DFT results

We ran r²SCAN+U on Ba₂Mn₂O₁₃PSi₂Ti (P1̄, triclinic) and found that its effective density of valence states at 300 K is 3.7e+20 per cm³, its distance to the next valence band of its spin is 0.01 eV and its distance to the valence top of the other spin is 0.00 eV.
We ran DFT (r2SCAN) on CaRu2SiP (I4mm) and found that its interband ε2 (0.5 eV) is 24, its interband ε2 (0.75 eV) is 17, its interband ε2 (1 eV) is 16, its interband ε2 (1.25 eV) is 15, its interband ε2 (1.5 eV) is 12 and its interband ε2 (2 eV) is 17.
When Co₁₅Fe₂La₂ (R3̄m, rhombohedral) is calculated with DFT (r2SCAN), the bulk modulus is 134 GPa.
We ran hybrid DFT (HSE06) on the W_Hf–V_O center in ordered Hf₀.₅Zr₀.₅O₂ (Pc, monoclinic) (an ordered alloy) (remark: some electrons of W_Hf–v_O(-4) may be the host's own; some electrons of W_Hf(-3) may be the host's own) and found that its binding energy (positive if they attract) (W_Hf(-3) + v_O(-1) → W_Hf–v_O(-4)) is 1.54 eV.
When CdCs₂O₄Ti (I4̄, tetragonal) is calculated with hybrid DFT (HSE06), the computed band gap is 4.77 eV.
When Ni₄PdY (F4̄3m, cubic) is calculated with DFT (r2SCAN), the energy of formation is -0.31 eV/atom.
When La₂MgNi₄Sn₃ (P4̄m2, tetragonal) is calculated with DFT (r2SCAN), the electrons per atom (filled shells, Sn 5s) is 1.4, the band centre from the Fermi level (filled shells, Sn 5s) is -7.74 eV, the electrons per atom (filled shells, Sn 5p) is 3.1 and the band centre from the Fermi level (filled shells, Sn 5p) is -2.73 eV.
We ran DFT (r2SCAN) on Ce₂O₂Sn (I4/mmm, tetragonal) and found that its reflectance (450 nm) is 17 %, its reflectance (550 nm) is 45 %, its reflectance (633 nm) is 42 % and its reflectance (650 nm) is 41 %.